Simulation summary

MACE-MPA-0 (machine-learned potential) predicts that Pb8Ru (P-62m) has an average volume per atom of 29 Å³ per atom.